monoclinic RbAg3Te2 (C2/m, #12) by r2SCAN => conventional cell volume 697.1 Å³, number of atoms in the cell 24, volume per atom 29.05 Å³
tetragonal MgNiP (P4/nmm, #129) by r2SCAN => conventional cell volume 83.86 Å³, number of formula units Z 2
tetragonal MgBe2S3 (P-4m2, #115) by HSE06 => conventional cell volume 201.4 Å³, number of formula units Z 2, volume per atom 16.78 Å³
Fe14MnCo (I4/mmm) by MACE-MPA-0 (machine-learned potential) => conventional cell volume (Z = 2) 376.9 Å³
olivine-type MgMnGeO4 by r2SCAN+U => conventional cell volume 325.6 Å³, number of formula units Z 4, volume per atom 11.63 Å³
rhombohedral Nb2Zn3Ga3 (R-3m, #166) by r2SCAN => conventional cell volume (hexagonal axes, Z = 3) 362.4 Å³
tetragonal ZrTiCoPd (P4mm, #99) by HSE06 => conventional cell volume (4 atoms) 61.68 Å³
orthorhombic TiMoGe (Pnma, #62) by r2SCAN => conventional cell volume 189.2 Å³, number of atoms in the cell 12
cubic Ag2Se (Pn-3m, #224) by PET-OMAD-S (machine-learned potential) => conventional cell volume (Z = 2) 175.3 Å³
L12 Ag3Mg by PBEsol => conventional cell volume (Z = 1) 67.99 Å³
orthorhombic VPt3 (Fmmm, #69) by TM => conventional cell volume (Z = 4) 231.6 Å³, volume per atom 14.48 Å³
cubic CmS (Fm-3m, #225) by r2SCAN => conventional cell volume 178.2 Å³, number of atoms in the cell 8
tetragonal PtCuAgZn (P4mm, #99) by HSE06 => conventional cell volume (Z = 1) 58.45 Å³
GeSnO4 (P21) by PBE => conventional cell volume (12 atoms) 206.4 Å³, volume per atom 17.20 Å³
rhombohedral CaCu4P2 (R-3m, #166) by HSE06 => conventional cell volume (hexagonal axes) 316.1 Å³, number of atoms in the cell 21
tetragonal V4C (I4_1/amd, #141) by r2SCAN => conventional cell volume (20 atoms) 235.8 Å³
Cu6B12O25 (P1) by r2SCAN+U => conventional cell volume 374.5 Å³, number of formula units Z 1
monoclinic AgAuO2 (P2_1/m, #11) by rev-vdW-DF2 => conventional cell volume 232.7 Å³, number of atoms in the cell 16, volume per atom 14.54 Å³
hexagonal Mn3O (P6_322, #182) by rMS-RPBEl (remark: not the ground state; doubtful) => conventional cell volume 108.5 Å³, number of atoms in the cell 8
rhombohedral Fr3Os2O8 (R-3m, #166) by r2SCAN => conventional cell volume (hexagonal axes, Z = 3) 883.7 Å³
orthorhombic tridymite (SiO2) (C222_1, #20) by BKS (force field) => conventional cell volume 355.4 Å³, number of formula units Z 8
MgCuSn (F-43m) by PW91 => conventional cell volume (12 atoms) 243.1 Å³
monoclinic In5N3As2 (C2, #5) by r2SCAN => conventional cell volume 396.4 Å³, number of atoms in the cell 20
monoclinic NiV2O6 (C2/m, #12) by MACE-MPA-0 (machine-learned potential) => conventional cell volume 243.2 Å³, number of atoms in the cell 18
hexagonal Ta2Nb3C2N3 (P-6m2, #187) by HSE06 => conventional cell volume 109.3 Å³, number of atoms in the cell 10
hexagonal HfN (P6_3/mmc, #194) by PBEsol => conventional cell volume (Z = 2) 45.57 Å³
orthorhombic ZrV3C4 (Pmmm, #47) by PET-OMat-S (machine-learned potential) => conventional cell volume 80.33 Å³, number of atoms in the cell 8, volume per atom 10.04 Å³
wurtzite CuH by optB88-vdW => conventional cell volume (4 atoms) 33.11 Å³
Sr2Ag6In (P-3m1) by PET-OMAD-S (machine-learned potential) => conventional cell volume 200.7 Å³, number of formula units Z 1
rhombohedral Ru2Nb3N5 (R-3m, #166) by PBE => conventional cell volume (hexagonal axes) 313.3 Å³, number of atoms in the cell 30
epsilon-TiO by PBEsol => conventional cell volume 60.38 Å³, number of formula units Z 3
tetragonal Nb5Mn4P4 (I4/m, #87) by r2SCAN => conventional cell volume 358.5 Å³, number of atoms in the cell 26